Calculated properties

scheelite-type calcium molybdate in I4_1/a, tetragonal
functional: r2SCAN
average Bader charge of Ca: 1.67 e
average Bader charge of Mo: 2.76 e
average Bader charge of O: -1.11 e

Cu3TeS2 in C2/m
functional: HSE06
calculated VBM–CBM gap: 0.00 eV

tetragonal In1 Mn1 Rh2 in P4/mmm, tetragonal
functional: r2SCAN
ω_p: 4.53 eV
√⟨v_F²⟩: 5.60 ×10⁵ m/s
ρ·λ: 14.9 ×10⁻¹⁶ Ω m²
minimum plasma energy ħω_p: 4.42 eV
largest principal plasma frequency: 4.75 eV
product of resistivity and electron mean free path along the most favourable axis: 13.2 ×10⁻¹⁶ Ω m²

orthorhombic S3 Sc1 Tb1 in Pnma, orthorhombic
functional: r2SCAN
remark: 4f levels left out
energy above the convex hull: 0.0 meV/atom
mass per unit volume: 4.67 g cm⁻³

Ca3BiO6 in R-3
functional: r2SCAN
magnetization M: 0.10 μ_B/atom

triclinic C22H16Cl4CuS18 in P-1, triclinic
functional: r²SCAN+rVV10
energy above the convex hull: 200 meV/atom
cohesive energy: 4.41 eV/atom
mass per unit volume: 1.98 g cm⁻³

aluminum nitride, Na interstitial (Na_i)
functional: r2SCAN
excess volume of the cell with one added Na atom over the pristine cell: 15.8 Å^3
Na-induced change in net cell magnetic moment (one atom added): 0.00 μ_B

rhombohedral O12 Pu1 Tb6 in R-3, rhombohedral
functional: r2SCAN
remark: 4f levels left out
energy above the convex hull: 0.0 meV/atom
mass per unit volume: 8.57 g cm⁻³
net moment of the non-4f electrons: 2 μB per formula unit

trigonal Ag3 Sc2 Zn4 in P-3m1, trigonal
functional: r2SCAN
reflectance at a wavelength of 450 nm: 44 %
reflectance at a wavelength of 550 nm: 54 %
reflectance at a wavelength of 633 nm: 57 %
reflectance at a wavelength of 650 nm: 59 %

monoclinic Cs2 O3 Ra2 in P2_1/c, monoclinic
functional: r²SCAN+rVV10
energy above the convex hull: 53 meV/atom
cohesive energy: 3.87 eV/atom
mass per unit volume: 6.34 g cm⁻³
formation energy per atom including spin-orbit coupling: -1.957 eV/atom

hexagonal Mg1 Ni1 Y1 in P-62m, hexagonal
functional: r2SCAN
compression modulus: 71 GPa

YFe4Ge2 in P42/mnm
functional: r2SCAN
magnetization M: 1.41 μ_B/atom

trigonal Cs1 Cu1 F6 Sn1 in P312, trigonal
functional: r2SCAN
energy above the convex hull: 102 meV/atom
cohesive energy: 3.92 eV/atom
mass per unit volume: 3.96 g cm⁻³
formation energy per atom including spin-orbit coupling: -2.459 eV/atom

orthorhombic Cu1 S2 Se1 Sn1 Y1 in Cmcm, orthorhombic
functional: r²SCAN with spin–orbit coupling
remark: The undoped crystal's own electrons and holes change the coefficient by 10 μV/K or more up to 10¹⁸ per cm³ at 900 K, and the second set's often at heavier doping and lower temperature too. Those values hang on the gap, and on giving electrons and holes the same relaxation time. r2SCAN usually makes a gap too narrow
intrinsic S at T = 600 K (DOS scattering model): -717 μV K⁻¹
intrinsic S at T = 900 K (DOS scattering model): -509 μV K⁻¹

triclinic C8H12FNO4S in P-1, triclinic
functional: HSE06
calculated smallest valence-to-conduction band separation at the same k-point: 4.71 eV
calculated band-gap energy (incl. SOC): 4.60 eV

monoclinic Sc3 Se4 in C2/m, monoclinic, start: r²SCAN
functional: G0W0@r²SCAN
G0W0 electron lifetime at 2 eV: 1.7 fs
electron inelastic mean free path λ at 2 eV in the G0W0 approximation: 0.2 nm
G0W0 quasiparticle lifetime of holes 2 eV below the Fermi level: 20.6 fs
G0W0 hole inelastic mean free path at 2 eV: 6.5 nm
electron inelastic mean free path λ at 5 eV in the G0W0 approximation: 1.1 nm